Calculated properties

According to DFT (r2SCAN), monoclinic Hg3In3As2PSe3 (space group Cm, monoclinic) has a cell volume V of 682.8 Å³ and a number of formula units Z of 2.

According to DFT (r2SCAN), orthorhombic Cd2SnO4 (space group Pbam, orthorhombic) has a unit-cell volume of 177.5 Å³, a number of formula units Z of 2 and a volume per atom of 12.68 Å³.

According to vdW-DF-C09, fluorite CdF2 (space group Fm-3m, cubic) has a cell volume of 153.9 Å³ and a number of atoms in the cell of 12.

At the DFT (r2SCAN) level, Cu2Cd2In (space group P-3m1) shows a unit cell volume of 91.40 Å³ and a number of formula units Z of 1.

At the r²SCAN+rVV10 level, hexagonal Tb4TeSe3 (space group P6_3/mmc, hexagonal) shows a unit cell volume of 398.9 Å³, a number of formula units Z of 2 and a volume per atom of 24.93 Å³.

At the DFT (r2SCAN) level, rhombohedral ordered GaSb0.5P0.5 (space group R3m, rhombohedral) shows a unit-cell volume (hexagonal axes) of 293.0 Å³ and a number of atoms in the cell of 12.

According to GFN1-xTB (tight binding), In5P4Sb (space group I-4) has a volume of the conventional unit cell of 555.5 Å³ and a number of atoms in the cell of 20.

At the DFT (r2SCAN) level, orthorhombic La5Mg2Be4Si6 (space group Pmmm, orthorhombic) shows a unit cell volume of 353.6 Å³, a number of atoms in the cell of 17 and a volume per atom of 20.80 Å³.

At the DFT (r2SCAN) level, Ca2MnOsO6 (space group P21/c) shows a volume of the conventional unit cell (20 atoms) of 223.4 Å³.

At the SevenNet-l3i5 (machine-learned potential) level, tetragonal MgMnSe2 (space group P-4m2, tetragonal) shows a cell volume V of 106.3 Å³ and a number of atoms in the cell of 4.

According to hybrid DFT (HSE06), orthorhombic TiZrW2N4 (space group Amm2, orthorhombic) has a conventional cell volume of 165.5 Å³ and a number of formula units Z of 2.

According to DFT-PBEsol, LaPd4Zn (space group F-43m) has a volume of the conventional unit cell (Z = 4) of 424.1 Å³.

At the optB88-vdW level, trigonal PtSeTe (space group P3m1, trigonal) shows a volume of the unit cell of 71.59 Å³ and a number of atoms in the cell of 3.

According to DFT (r2SCAN), tetragonal La2IrIn8 (space group P4/mmm, tetragonal) has a unit cell volume (11 atoms) of 277.6 Å³.

At the DFT (r2SCAN) level, tetragonal Au2In (space group I4/mmm, tetragonal) shows a conventional cell volume (6 atoms) of 116.4 Å³.

At the r²SCAN+rVV10 level, triclinic Lu2HgSiO6 (space group P-1, triclinic) shows a volume of the unit cell of 259.0 Å³ and a number of formula units Z of 2.

According to PET-OMat-S (machine-learned potential), orthorhombic Hf4ZrC2N3 (space group Imm2, orthorhombic) has a cell volume V (Z = 2) of 242.4 Å³ and a volume per atom of 12.12 Å³.

At the DFT (r2SCAN) level, MnIn2 (space group P4/mmm) shows a cell volume of 67.65 Å³, a number of formula units Z of 1 and a volume per atom of 22.55 Å³.

At the r²SCAN+D3(BJ) level, orthorhombic Nb2RuCu (space group Cmmm, orthorhombic) shows a volume of the conventional unit cell of 120.8 Å³ and a number of formula units Z of 2.

According to r²SCAN+rVV10, Ge7S12F4 (space group P-4) has a volume of the conventional unit cell of 493.8 Å³ and a number of formula units Z of 1.

According to DFT (r2SCAN), rhombohedral SmZnPO (space group R-3m, rhombohedral) has a unit cell volume (hexagonal axes) of 412.8 Å³, a number of atoms in the cell of 24 and a volume per atom of 17.20 Å³.

At the DFT-PBEsol level, orthorhombic Ta4Mo3Ir (space group Pmmm, orthorhombic) shows a unit-cell volume of 129.5 Å³ and a number of formula units Z of 1.

At the DFT (r2SCAN) level, triclinic AlPSSe3 (space group P1, triclinic) shows a unit cell volume of 154.5 Å³ and a number of atoms in the cell of 6.

According to rMS-RPBEl, Au2Al2SeS3 (space group P1) has a unit cell volume (8 atoms) of 160.4 Å³.

At the SevenNet-0 (machine-learned potential) level, tetragonal Sn5S3Te2 (space group I4/mmm, tetragonal) shows a conventional cell volume of 561.9 Å³ and a number of formula units Z of 2.

At the SevenNet-0 (machine-learned potential) level, monoclinic Mg2ZnNiO4 (space group Pm, monoclinic) shows a unit-cell volume (Z = 1) of 97.55 Å³.

At the r²SCAN+rVV10 level, YMoN3 (space group Pna21) shows a cell volume V of 241.2 Å³, a number of formula units Z of 4 and a volume per atom of 12.06 Å³.

At the EAM (force field) level, orthorhombic W3Re (space group Immm, orthorhombic) shows a volume of the unit cell of 121.1 Å³ and a number of formula units Z of 2.

At the SevenNet-l3i5+D3(BJ) (machine-learned potential) level, cuprite-type Ag2O shows a unit cell volume of 109.7 Å³, a number of formula units Z of 2 and a volume per atom of 18.28 Å³.

According to revPBE, orthorhombic BaZn2As2 has a unit cell volume of 488.4 Å³ and a number of atoms in the cell of 20.

At the r²SCAN+rVV10 level, rhombohedral Li2ZrTeO6 (space group R3, rhombohedral) shows a cell volume V (hexagonal axes) of 318.3 Å³, a number of atoms in the cell of 30 and a volume per atom of 10.61 Å³.

According to r²SCAN+rVV10, orthorhombic Bi3As (space group Pmm2, orthorhombic) has a unit-cell volume (Z = 1) of 128.9 Å³ and a volume per atom of 32.22 Å³.